formula & space group & functional & colour parameter L* & colour parameter a* & CIELAB b* & CIE 1976 a,b chroma \\
\hline
TiCoNiGe & F-43m & DFT (r2SCAN) & 72 & -3 & -4 & 5 \\
Ca$_2$In & No. 194 & DFT (r2SCAN) & 82 & -3 & 9 & 10 \\
SrCdGe & No. 62 & DFT (r2SCAN) & 79 & -2 & -4 & 4 \\
NbIn & No. 11 & DFT (r2SCAN) & 77 & 0.00 & 1 & 1 \\
Y4Ag2InAl & R-3m & DFT (r2SCAN) & 74 & 2 & 0.00 & 2 \\
Hf$_4$AuGa$_3$ & No. 25 & DFT (r2SCAN) & 73 & 3 & 9 & 10 \\
Rb2Zn2SbAs & P-6m2 & r2SCAN+rVV10 & 64 & -1 & 0.00 & 1 \\
La$_2$Cu$_2$Sn & No. 65 & DFT (r2SCAN) & 76 & 0.00 & -2 & 2 \\
SrLaAgGe & No. 216 & DFT (r2SCAN) & 80 & -5 & -6 & 8 \\
Rh$_3$Ir$_2$Pt$_3$ & No. 71 & DFT (r2SCAN) & 91 & 0.00 & 2 & 2 \\
YPd$_4$As$_2$ & No. 65 & DFT (r2SCAN) & 77 & 1 & 4 & 4 \\
Ca$_8$LaPt$_6$ & No. 148 & DFT (r2SCAN) & 64 & 15 & -12 & 20 \\